First-principles data

r2SCAN+U gives triclinic Ca3Fe7Si6O24 [P1, #1] a magnetization M of 0.1 Bohr magnetons per atom. DFT-PBEsol predicts that tetragonal TaFePtPd [I-4m2, #119] (+2% biaxial strain in (001), no Poisson relaxation) has a near-Fermi-level density of states (DOS, window half-width ≈ 0.2 eV) of 1.136 states/eV per atom, an average v_F of 2.407 10⁵ m/s, a spin polarisation of the electronic states near the Fermi level of -68.62 %, a largest local spin magnetic moment μ_spin of 2.130 μB, an energy relative to the unstrained structure of 18.24 meV/atom and a mean biaxial stress (tension positive) of 9.660 GPa. DFT-r2SCAN gives triclinic NdFeGe2 [P-1, #2] a density of states at the Fermi level of 0.41 per eV per atom. DFT-r2SCAN gives cubic Zr3AuN [Pm-3m, #221] a D(E_F) with spin-orbit interaction of 0.59 per eV per atom. r2SCAN+rVV10 predicts that monoclinic C10H14S2 [C2/c, #15] has a hull distance of 100 meV/atom, an E_coh of 4.53 eV per atom and a ρ_calc of 1.32 g/cm^3. DFT-r2SCAN gives tetragonal Sr2ScRh4Sn3 [P-4m2, #115] an Im ε_inter at ħω = 3 eV of 10 and an Im ε_inter at ħω = 5 eV of 4.6. rVV10 predicts that monoclinic C10H8I2N2Pt [C2/c, #15] (under an applied pressure of 1 GPa) has a theoretical minimum direct band gap of 1.435 eV. DFT-r2SCAN predicts that orthorhombic Sr2MgMoN4 [Pmmn, #59] has an electron effective mass along a of 0.67 m_0, an effective electron mass in the b direction of 0.87 m_0 and an electron mass parallel to the c-axis of 1.5 m_0. DFT-r2SCAN predicts that monoclinic LaHTeS [Pm, #6] has a V/N of 27 Å³ per atom. r2SCAN+rVV10 predicts that monoclinic GeIr2Se5 [P2/m, #10] has a V_zz(Ge) of -10.3 ×10²¹ V/m², an asymmetry parameter of the electric field gradient at Ge of 0.38, an absolute value of the nuclear quadrupole coupling constant of germanium of 48.9 MHz and a highest Ge NQR frequency of 8.06 MHz. r2SCAN+rVV10 predicts that rhombohedral La2Ga2Te [R-3m, #166] has a CIE 1976 lightness of 73, an a* of 4, a colour coordinate b* of 8 and a colour coordinate C* (CIELAB) of 9. DFT-r2SCAN gives monoclinic CuGa3P2Se2 [C2, #5] a V/N of 21 Å³ per atom. r2SCAN+rVV10 gives monoclinic Y5GeTe5 [C2/m, #12] a Drude plasma energy ħΩ_p of 2.61 eV, a Fermi velocity v_F (rms) of 5.96 ×10⁵ m/s, a product of electrical resistivity ρ and carrier mean free path λ of 43.7 ×10⁻¹⁶ Ω m², a lowest Drude plasma frequency of 2.41 eV, a maximum Drude plasma frequency of 2.95 eV and a resistivity scaling figure of merit ρλ for the best axis of 35.4 ×10⁻¹⁶ Ω m². DFT-r2SCAN gives orthorhombic Ti3ZnN [Cmcm, #63] (remark: without LO-TO splitting) a top zone-centre optical mode of 613 cm⁻¹. DFT-r2SCAN gives a neutral missing Br atom in vacancy-ordered double perovskite K2OsBr6 (supercell of 36 atoms) an average outward relaxation of the first-neighbor shell around the defect of 0.233 Å and a displacement d_max of the most displaced host atom of 0.233 Å. DFT-r2SCAN predicts that tetragonal CeBeGeH [P4/nmm, #129] has an E_form of -0.6 eV per atom. DFT-r2SCAN gives monoclinic Rb2SBr4I2 [C2/m, #12] an E_form of -1.0 eV per atom. r2SCAN shifted to the HSE06 gap predicts that rhombohedral AcSc(BO3)2 [R-3, #148] has an ordinary-ray index of refraction at a wavelength of 589 nm of 1.82 and a refractive index along the c axis at 589 nm of 1.76. r2SCAN+rVV10 gives cubic Ag3ZrTe4 [P-43m, #215] (remark: metallic, and in good metals electrons carry most of the heat) a B/G of 4.50, a speed of sound (longitudinal) of 2.04 km s⁻¹, a transverse speed of sound of 0.85 km s⁻¹, an average sound velocity of 0.96 km s⁻¹, a Debye temperature (Θ_D) of 90 K and a minimum lattice thermal conductivity κ_min of 0.21 W m⁻¹ K⁻¹. DFT-HSE06 predicts that N on the O site in double perovskite Sr2MgUO6 (4e Wyckoff site, (x, y, z) = (0.18, 0.21, 0.46)) has a (+2/+3) thermodynamic transition level above the valence band edge of 0.25 eV, a (+2/+3) thermodynamic transition level below the conduction band edge of 3.79 eV, a (0/+2) thermodynamic transition level above the valence band edge of 1.53 eV, a (0/+2) thermodynamic transition level below the conduction band edge of 2.51 eV, an acceptor ionization energy (−1/0) of 1.71 eV and a (−1/0) thermodynamic transition level below the conduction band edge of 2.33 eV. r2SCAN+rVV10 predicts that rhombohedral InS [R-3m, #166] (at 300 kelvin) has a median v_g (heat carriers, highest-κ direction) of 1.5 km s⁻¹ and a median relaxation time of heat-carrying phonons along the highest-κ direction of 34 ps. r2SCAN+rVV10 gives a neutral missing Se atom in monoclinic Sn5Se7 [C2/m, #12] (2d position, fractional coordinates 0, 0.5, 0.5, Se-rich chemical potential) an unrelaxed E_form of 1.39 eV. DFT-r2SCAN predicts that Y on ZnO(10-10) has a specific interface energy γ_i of -9.73 J m-2. DFT-r2SCAN predicts that tetragonal Y2CoIr3Ga4 [P-4m2, #115] has a theoretical band gap of 0.0 eV.